Computed values

We ran r²SCAN+rVV10 on dittmarite-type KMgPO4·H2O and found that its cell volume is 214.0 Å³, its number of atoms in the cell is 20 and its volume per atom is 10.70 Å³.

We ran r2SCAN on rhombohedral Ca3Ni6RuB2 (No. 166) and found that its cell volume (hexagonal axes) is 485.6 Å³, its number of formula units Z is 3 and its volume per atom is 13.49 Å³.

We ran PBEsol on trigonal Pb2H2O2ClBr (No. 156) and found that its cell volume (8 atoms) is 151.9 Å³.

When tetragonal CsTlVF2Br4 (No. 119) is calculated with HSE06, the cell volume is 573.2 Å³ and the number of formula units Z is 2.

When Sc2OSeTe (R3m) is calculated with PBE+D3(BJ), the cell volume (hexagonal axes, 15 atoms) is 287.2 Å³.

We ran PBE on tetragonal digallium pentatelluride (No. 87) and found that its cell volume (Z = 2) is 466.3 Å³ and its volume per atom is 33.30 Å³.

We ran rev-vdW-DF2 on orthorhombic germanium(II) chloride (No. 62) and found that its cell volume is 298.6 Å³ and its number of formula units Z is 4.

When rhombohedral In3GaTe2Se2 (No. 160) is calculated with r²SCAN+D3(BJ), the cell volume (hexagonal axes) is 751.0 Å³, the number of atoms in the cell is 24 and the volume per atom is 31.29 Å³.

When trigonal LaCu2InO4 (No. 164) is calculated with r²SCAN+rVV10, the cell volume is 126.9 Å³ and the number of atoms in the cell is 8.

We ran SevenNet-0 (machine-learned potential) on monoclinic Ga8N2AsP3Sb2 (No. 5) and found that its cell volume is 663.4 Å³, its number of formula units Z is 2 and its volume per atom is 20.73 Å³.

We ran MACE-MPA-0 (machine-learned potential) on TiNiCuAl (F-43m) and found that its cell volume is 211.4 Å³, its number of atoms in the cell is 16 and its volume per atom is 13.21 Å³.

When tetragonal Ru3ZnSiGe (No. 139) is calculated with HSE06, the cell volume (24 atoms) is 312.6 Å³.

When TaN (P-62m) is calculated with r2SCAN, the cell volume is 68.48 Å³ and the number of atoms in the cell is 6.

When hexagonal Ni2AsBr (No. 187) is calculated with PBE, the cell volume is 67.10 Å³, the number of atoms in the cell is 4 and the volume per atom is 16.78 Å³.

When orthorhombic La2PuN4 (No. 55) is calculated with r2SCAN, the cell volume (14 atoms) is 224.3 Å³.

When trigonal In3Se2S (No. 156) is calculated with rev-vdW-DF2, the cell volume is 344.8 Å³ and the number of formula units Z is 2.